Simulation summary

formula, symmetry, functional, remark, result
MoMn₂SeTe₅, "Cm, monoclinic", rVV10, doubtful, unit cell volume 451.0 Å³; number of atoms in the cell 18
Sr₄O₃F₂, "C2/m, monoclinic", PBEsol+D3, -, volume of the unit cell 330.6 Å³; number of formula units Z 2; volume per atom 18.37 Å³